{"formula": "rhombohedral LaCuO₃(011̄2) deposited on half-Heusler VFeSb(110)", "xc": "r²SCAN+rVV10 with HSE06 band edges", "remark": "this method failed a lab check: a barrier's change between two metals on one substrate", "Ec − EF at the interface [eV]": 0.676, "EF − Ev at the interface [eV]": 0.768}
{"formula": "Mn₅Rh", "sg": "Amm2, No. 38", "xc": "DFT (r2SCAN)", "D(EF) [per eV per atom]": 0.63}
{"formula": "Ni₅Sn", "sg": "Cmmm, No. 65", "xc": "hybrid DFT (HSE06)", "ΔEf [eV/atom]": 0.0}
{"formula": "SrI2", "sg": "R-3m", "xc": "G0W0+BSE", "exciton binding energy (lowest direct state) [eV]": 0.787, "RI at 589 nm (incl. excitons)": 1.903, "experimental value": "SrI2 (Pbca): refractive index = 2.05 (at 435 nm, Eu-doped)"}